Computed values

We ran Boltzmann equation in r2SCAN+rVV10, with Ir's mass set to 102.9 on ullmannite-type IrSbSe (temperature: 300, mass of: Ir, mass: 102.9) and found that its relative coherence contribution to the lattice thermal conductivity at 300 K (BTE, r2SCAN, one element's mass changed) is 0.55 %, its four-phonon scattering fraction for heat-carrying modes at 300 K from the Boltzmann transport equation with r2SCAN and an altered atomic mass for one element is 2.9 %, its mean free path above which phonons carry half of the heat at 300 K (Boltzmann transport equation, r²SCAN, altered mass for one element) is 105.6 nm, its BTE-calculated LTC along the a axis at 300 K using r2SCAN with one element assigned a different mass is 20.78 W/(m K), its κl,b (300 K, BTE, r2SCAN, mass substitution on one element) is 20.78 W/(m K) and its c-axis lattice thermal conductivity at 300 K from the Boltzmann transport equation in r2SCAN with the atomic mass of one element altered is 20.78 W/(m K).
We ran Boltzmann equation in r2SCAN, with S's mass set to 127.6 on Be2SeS (I-42d) (temperature: 300, mass of: S, mass: 127.6) and found that its relative coherence contribution to the lattice thermal conductivity at 300 K (BTE, r2SCAN, one element's mass changed) is 0.00 %, its four-phonon scattering fraction for heat-carrying modes at 300 K from the Boltzmann transport equation with r2SCAN and an altered atomic mass for one element is 4.0 %, its mean free path above which phonons carry half of the heat at 300 K (Boltzmann transport equation, r²SCAN, altered mass for one element) is 321.6 nm, its BTE-calculated LTC along the a axis at 300 K using r2SCAN with one element assigned a different mass is 55.24 W/(m K), its κl,b (300 K, BTE, r2SCAN, mass substitution on one element) is 55.24 W/(m K) and its c-axis lattice thermal conductivity at 300 K from the Boltzmann transport equation in r2SCAN with the atomic mass of one element altered is 60.05 W/(m K).